Y₀.₃₅Si₀.₃B₀.₂Al₀.₁₅O₁.₆₅ glass / r2SCAN+rVV10 (remark: a learned potential made the glass) / phonon entropy at 300 K 1.95 k_B per atom / E_ZPE 92.5 meV/atom
silicon-hydrogen glass (74 at.% Si and 26 at.% H, density 1.986 g/cm³) / r2SCAN+rVV10 (remark: a learned potential made the glass) / phonon entropy at 300 K 2.07 k_B per atom / E_ZPE 97.1 meV/atom
La₀.₅Hf₀.₄Bi₀.₁O₁.₇ glass / r2SCAN+rVV10 (remark: a learned potential made the glass) / phonon entropy at 300 K 2.95 k_B per atom / E_ZPE 55.9 meV/atom
In₀.₅₆Sn₀.₂Mg₀.₁₉Si₀.₀₅O₁.₅₃ glass / r2SCAN+rVV10 (remark: a learned potential made the glass) / phonon entropy at 300 K 2.44 k_B per atom / E_ZPE 66.4 meV/atom